First-principles data

According to PET-MAD-S 1.6+D3(BJ) (machine-learned potential), AlSCl in P3m1 has a cell volume V of 69.14 Å³, a number of formula units Z of 1 and a volume per atom of 23.05 Å³.

At the SevenNet-l3i5 (machine-learned potential) level, HfZrO4 in P21 shows a cell volume V of 143.5 Å³ and a number of atoms in the cell of 12.

According to r2SCAN+rVV10, YOBr in R3̄m has a cell volume V (hexagonal axes, 18 atoms) of 374.4 Å³.

At the GGA-PBEsol level, NiAuAg₂ in R3m shows a cell volume V (hexagonal axes) of 182.8 Å³, a number of formula units Z of 3 and a volume per atom of 15.24 Å³.

At the GGA-PBEsol level, LuSn2 in Cmcm shows a cell volume V (12 atoms) of 290.2 Å³.

According to r²SCAN, IrNi6 in R-3m has a cell volume V (hexagonal axes, Z = 3) of 238.6 Å³.

According to SevenNet-0 (machine-learned potential), FeCo₄Cu₃ in Pmmm has a cell volume V (Z = 1) of 91.18 Å³.

According to HSE, Li₆TaSb₁₇O₄₈ in C2 has a cell volume V of 1603 Å³, a number of atoms in the cell of 144 and a volume per atom of 11.13 Å³.

According to rVV10, Te₂AsPI₂ in Pm has a cell volume V (Z = 1) of 190.9 Å³ and a volume per atom of 31.81 Å³.

At the GGA-PBEsol level, SnGeSe4 in P21/c shows a cell volume V of 310.0 Å³ and a number of atoms in the cell of 12.

According to GGA-PBEsol, Ga₅AlAs₄Sb₂ in P3m1 has a cell volume V (12 atoms) of 296.3 Å³.

At the GGA-PBEsol level, In₂Ga₂BAs₅ in R3m shows a cell volume V (hexagonal axes) of 691.0 Å³ and a number of atoms in the cell of 30.

According to GGA-PBE, LaPd₂Ge₂ in I4/mmm has a cell volume V (Z = 2) of 201.0 Å³.

According to GGA-PBEsol, Ba2MgCrO6 in P4/mmm has a cell volume V of 126.2 Å³, a number of formula units Z of 1 and a volume per atom of 12.62 Å³.

According to PBE+D3(BJ), NbMoS₂Se₂ in P3m1 has a cell volume V of 115.0 Å³ and a number of formula units Z of 1.

At the GGA-PBEsol level, SrCa₂Cr₃Ni₃P₆ in F222 shows a cell volume V of 939.3 Å³ and a number of atoms in the cell of 60.

According to PET-OMat-S (machine-learned potential), SrMg₂Pt in Cmcm has a cell volume V (Z = 4) of 403.7 Å³.

According to r2SCAN+U, Mn₃Ta₂O₈ in I4₁/a has a cell volume V of 1249 Å³, a number of formula units Z of 8 and a volume per atom of 12.01 Å³.

At the r²SCAN level, ordered Sr₀.₅Ca₀.₅Pb₂Sn in P4/mmm shows a cell volume V (8 atoms) of 236.5 Å³.

At the optB88-vdW level, ordered CdS₀.₅Te₀.₅ in R3m shows a cell volume V (hexagonal axes) of 734.9 Å³, a number of atoms in the cell of 24 and a volume per atom of 30.62 Å³.

At the PET-OMAD-S+D3(BJ) (machine-learned potential) level, YSc2AlN4 in P2 shows a cell volume V (Z = 2) of 179.0 Å³ and a volume per atom of 11.19 Å³.

According to BEEF-vdW, W₂Al₂S₅O₃ in P1 has a cell volume V (Z = 1) of 194.4 Å³.

At the r²SCAN level, Mg2Ti3CdC2 in P3m1 shows a cell volume V of 123.4 Å³ and a number of atoms in the cell of 8.

According to r²SCAN, Cs₂GeCl₂At₂ in I4/mmm has a cell volume V of 568.1 Å³ and a number of formula units Z of 2.

According to SevenNet-l3i5 (machine-learned potential), ZrSi₂O₆ in C2 has a cell volume V (Z = 2) of 298.7 Å³ and a volume per atom of 16.59 Å³.

According to GGA-PBE, ZrNiSi₄ in R3̄m has a cell volume V (hexagonal axes) of 285.5 Å³ and a number of formula units Z of 3.

According to r2SCAN+rVV10, pyrochlore Lu₂Zr₂O₇ in Fd3̄m has a cell volume V (88 atoms) of 1114 Å³.

At the r²SCAN level, In3Cu2Co2Sb3 in P3m1 shows a cell volume V of 193.0 Å³ and a number of atoms in the cell of 10.

According to SevenNet-l3i5 (machine-learned potential), NbWMo₂Ge₄Si₄ in P1 has a cell volume V of 176.7 Å³ and a number of atoms in the cell of 12.

According to GGA-PBEsol, Ba2ZrTiO6 in P4/mmm has a cell volume V (10 atoms) of 136.5 Å³ and a volume per atom of 13.65 Å³.

At the optB86b-vdW level, YSe₂ in P4/nmm shows a cell volume V (6 atoms) of 135.8 Å³.

At the r²SCAN level, InB₄PSb₄ in I4̄ shows a cell volume V (Z = 2) of 382.0 Å³.